DFT results

Within r²SCAN + spin-orbit coupling, conduction electrons in CdBeTe₂ (Pmn2₁) is found to have a peak τ-scaled power factor σS²/τ at room temperature under the constraint abs(S) ≥ 100 μV K⁻¹ of 4.2 ×10¹⁰ W/(m K² s) and a peak τ-scaled power factor σS²/τ at 600 K under the constraint abs(S) ≥ 100 μV K⁻¹ of 29 ×10¹⁰ W/(m K² s).